With SevenNet-l3i5 (machine-learned potential), we obtain for Cd2CsBO3Cl2 (R32) a volume of the unit cell (hexagonal axes) of 770.2 Å³ and a number of formula units Z of 3. Calculations on LaRu2SiAs (I4mm) with MS-PBEl yield a volume of the unit cell of 179.8 Å³, a number of atoms in the cell of 10 and a volume per atom of 17.98 Å³. With rev-vdW-DF2, we obtain for Bi4Sb4S6Te5Se (Pm) a volume of the unit cell (20 atoms) of 575.0 Å³. With PBEsol, we obtain for BiOsSb (Pmn2_1) a volume of the unit cell of 135.0 Å³, a number of formula units Z of 2 and a volume per atom of 22.51 Å³. Calculations on Ir2ZnSi2 (P-3m1) with PBE yield a volume of the unit cell (5 atoms) of 75.93 Å³. With r2SCAN, we obtain for AgCuCoSn (Pmm2) a volume of the unit cell of 119.5 Å³, a number of atoms in the cell of 8 and a volume per atom of 14.93 Å³. Calculations on LaFCl2 (R3m) with r2SCAN+D3(BJ) yield a volume of the unit cell (hexagonal axes) of 285.4 Å³, a number of atoms in the cell of 12 and a volume per atom of 23.79 Å³. Calculations on ScB3N4 (Pm) with HSE06 yield a volume of the unit cell of 64.73 Å³, a number of atoms in the cell of 8 and a volume per atom of 8.092 Å³. Calculations on NiCoSi2 (P2_1) with MACE-MPA-0 (machine-learned potential) yield a volume of the unit cell (Z = 2) of 87.36 Å³. Calculations on NdCaLiF6 (P3) with r2SCAN yield a volume of the unit cell (Z = 1) of 108.0 Å³. With PBEsol, we obtain for TaKO3 (Pm-3m) a volume of the unit cell (Z = 1) of 63.53 Å³. Calculations on K2S3 (Cmc2_1) with r2SCAN+rVV10 yield a volume of the unit cell of 526.8 Å³ and a number of atoms in the cell of 20. With r2SCAN, we obtain for SnFeMn14 (Amm2) (remark: doubtful) a volume of the unit cell of 490.9 Å³ and a number of atoms in the cell of 32. Calculations on Hg5Nd2 (Ibam) with r2SCAN yield a volume of the unit cell (Z = 4) of 712.9 Å³. With AM05, we obtain for SiGe (I-4m2) a volume of the unit cell of 66.24 Å³ and a number of formula units Z of 2. Calculations on V2CaO6 (C2/m) with r2SCAN yield a volume of the unit cell of 255.1 Å³, a number of formula units Z of 2 and a volume per atom of 14.17 Å³. With PBE, we obtain for ZrPbSi2Ge4 (Pm) a volume of the unit cell of 366.8 Å³ and a number of formula units Z of 2. With rSCAN, we obtain for HfB12 (Fm-3m) a volume of the unit cell (Z = 4) of 397.8 Å³ and a volume per atom of 7.651 Å³. With r2SCAN, we obtain for Sr9CaSi6 (I4/m) a volume of the unit cell of 1020 Å³ and a number of atoms in the cell of 32. With PBEsol, we obtain for Nb2Ti2N3 (I4/mmm) a volume of the unit cell of 155.7 Å³, a number of atoms in the cell of 14 and a volume per atom of 11.12 Å³. Calculations on Bi5AuSr8 (I-4) with r2SCAN+rVV10 yield a volume of the unit cell of 1015 Å³, a number of formula units Z of 2 and a volume per atom of 36.26 Å³. With optPBE-vdW, we obtain for ScMnGe (Pnma) (remark: not the ground state) a volume of the unit cell (12 atoms) of 199.5 Å³. Calculations on CoMo2 (Fm-3m) with EAM (force field) yield a volume of the unit cell of 205.4 Å³ and a number of formula units Z of 4. With TPSS, we obtain for alpha-GaN a volume of the unit cell of 46.39 Å³ and a number of formula units Z of 2.